perovskite PrCrO3
functional: r²SCAN+U
stiffness coefficient c44: 98.5 GPa
stiffness coefficient c55: 116 GPa
stiffness coefficient c66: 103 GPa

Sc3Cu2Zn in P4/mmm, +1% uniaxial strain along [110]
functional: DFT-PBEsol
lowest zone-centre optic mode frequency (negative when imaginary): 101.3 cm-1

Hf2VFe5B2 in P4/mbm
functional: DFT-r2SCAN
net magnetization: 0.030 T
spin polarization of the density of states at the Fermi level: -26 %

KTbGeS4 in P21
functional: r²SCAN+rVV10
ΔE_f: -1.48 eV/atom

Ta3Se2 in Aem2
functional: r²SCAN+rVV10
mean Bader effective charge Q_B of Ta: 0.63 e
mean Bader effective charge Q_B of Se: -0.94 e

CaGaGe3 in P21/m
functional: DFT-r2SCAN
unscreened free-carrier plasma energy ħω_p: 3.18 eV
minimum principal-axis bare plasma energy ħω_p,min: 2.21 eV
lowest plasmon excitation energy: 14.95 eV
solar absorptance α_s (opaque): 53 %
T_vis of a 10 nm film: 22 %
width of the energy range where the principal components of Re ε differ in sign: 0.28 eV

TaWNb2P4 in Fmm2
functional: DFT (LDA)
ΔE_f: -0.94 eV/atom

BaCrS2 in P4/nmm
functional: r²SCAN+SOC
Cr orbital moment for magnetization along the c axis: -0.023 Bohr magnetons

Mo3PdPtN in P213
functional: DFT-r2SCAN
ε_2^inter(0.5 eV): 135
ε_2^inter(0.75 eV): 75
ε_2^inter(1 eV): 69
ε_2^inter(1.25 eV): 52
ε_2^inter(1.5 eV): 51
ε_2^inter(2 eV): 43

C10H13BrO4S in P-1
functional: r²SCAN+rVV10
2p-projected electron count per C site in the occupied bands: 2.8
band center ε_2p − E_VBM of occupied C states: -4.58 eV
1s-projected electron count per H site in the occupied bands: 0.7
band center ε_1s − E_VBM of occupied H states: -4.74 eV
2p-projected electron count per O site in the occupied bands: 4.6
band center ε_2p − E_VBM of occupied O states: -3.32 eV

Sm3CuSiS7 in P63
functional: DFT-r2SCAN
V/N: 21.0 A^3/atom

ZrSiS in P4/nmm
functional: DFT-r2SCAN
remark: may be too low, without LO-TO splitting
frequency of the highest phonon mode: 397 cm-1

Ba4PNI2 in P2/m
functional: r²SCAN+rVV10 shifted to the HSE06 gap
calculated absorption threshold measured from the band-gap energy: 0.21 eV
photon energy at which the direct absorption coefficient reaches 10 μm⁻¹: 2.75 eV
coefficient of direct absorption for 589 nm light: 2.0 per μm
limiting efficiency of a 0.5-micrometre-thick solar cell based on the direct absorption spectrum: 20.9 %

Ba(AsF6)2 in P1
functional: r²SCAN+rVV10
V/N: 14.1 A^3/atom

triclinic SmBO3
functional: r²SCAN with HSE06 band edges
remark: only lower bounds
p-type pinning level above the valence band edge: 1.29 eV

Mg2MnAu8 in C2/m
functional: DFT-r2SCAN
mean Bader effective charge Q_B of Mg: 1.64 e
mean Bader effective charge Q_B of Mn: 1.08 e
mean Bader effective charge Q_B of Au: -0.54 e

MgZn2Cd2Te5 in P1
functional: DFT-PBEsol
mass density: 5.391 g cm⁻³
⟨d_NN⟩: 2.682 angstrom
a: 6.316 angstrom
lattice constant b: 7.700 angstrom
cell length c: 7.741 angstrom
mean Zn–neighbor distance (4 nearest neighbors): 2.636 angstrom

Sc5CuGa4 in P4/mmm
functional: DFT-r2SCAN
bulk modulus B: 86 GPa

Sc11Nb3O24 in P1
functional: DFT-r2SCAN
remark: signs depend on the cell's orientation
SHG tensor component d14: -0.12 pm/V
SHG tensor component d31: -0.10 pm/V
SHG tensor component d16: -0.04 pm/V
SHG tensor component d13: 0.02 pm/V

CrCoIr6 in P4/mmm
functional: DFT-r2SCAN
bulk modulus B: 311 GPa

Ba4ZnGa12Ge4P6 in I-43m, temperature: 600, bands: hse06, carriers: electrons, doping: 19
functional: r²SCAN's bands fitted to HSE06's (with spin-orbit coupling)
E_g of the adopted band structure in HSE06 with spin-orbit interaction: 1.09 eV

BaSrTi2O6 in P4mm, +1.6% (001) biaxial strain
functional: DFT-PBEsol
calculated electronic band gap: 1.74 eV
measured: Ba0.5Sr0.5TiO3 (alloy, Pm-3m): optical gap 3.05 eV (film, spin-coated at 5500 rpm on Si(100), annealed 850 C, reflectance Tauc plot)

V2TiMoSi4 in Pm
functional: MACE-MPA-0 (machine-learned potential)
lowest zone-centre optic mode frequency (negative when imaginary): 131.2 cm-1

Ba2CaMg in P4/mmm
functional: DFT-r2SCAN
magnitude of C_Q(Ca): 0.373 MHz
Ca NQR frequency ν_NQR (highest line): 0.080 MHz
main component V_zz of the EFG tensor at Mg: 0.13 ×10²¹ V/m²
Mg-site field-gradient asymmetry parameter: 0.00
magnitude of C_Q(Mg): 0.616 MHz
Mg NQR frequency ν_NQR (highest line): 0.185 MHz

La3Mg2Au3In in Amm2
functional: DFT-r2SCAN
g(E_F): 0.70 per eV per atom

Y2Mo3Ge4 in Pnma
functional: DFT-r2SCAN
remark: metallic, and in good metals electrons carry most of the heat
B/G ratio: 1.60
longitudinal sound velocity: 5.87 km/s
transverse wave speed c_T: 3.43 km/s
average elastic wave velocity v_m: 3.80 km/s
Debye characteristic temperature: 434 K
amorphous limit of the lattice thermal conductivity: 1.0 W m-1 K-1

Rb2NaNpCl6 in P21/c
functional: r²SCAN+rVV10 shifted to the HSE06 gap
n_∞: 1.63
high-frequency relative permittivity: 2.66
n at 589 nm: 1.65
optical anisotropy Δn in the long-wavelength limit: 0.015
double refraction for 589 nm light: 0.018
Abbe coefficient: 45

Y2InGe in Amm2
functional: DFT-PBEsol
lowest zone-centre optic mode frequency (negative when imaginary): 77.52 cm-1
electron-phonon coupling parameter: 0.318
electron mean free path at 300 K: 5.422 nm

Li5MnH8 in Cmmm
functional: DFT-HSE06
calculated minimum direct band gap: 2.85 eV

Th2N2Te in I4/mmm, electrons
functional: r²SCAN+SOC
thermoelectric power at 600 K and a carrier density of 1e+18 cm⁻³: -778 uV/K
thermoelectric power at 600 K and a carrier density of 1e+19 cm⁻³: -580 uV/K
thermoelectric power at 600 K and a carrier density of 1e+20 cm⁻³: -382 uV/K
thermoelectric power at 600 K and a carrier density of 1e+21 cm⁻³: -190 uV/K

I-4 BPO4(100) on C2/c SrAl4O7(001)
functional: r²SCAN+rVV10 with HSE06 band edges
VBO (BPO4 − SrAl4O7): -2.08 eV
CBO (BPO4 − SrAl4O7): 1.97 eV

AuIn2 in C2/m
functional: DFT-r2SCAN
ρ × λ (worst axis): 17.7 ×10⁻¹⁶ Ω m²